Within r2SCAN+rVV10, rhombohedral CsPaSb<sub>2</sub> (R-3m) is found to have a shortest Pa–Sb distance of 3.06 Å and a shortest Cs–Sb distance of 3.85 Å.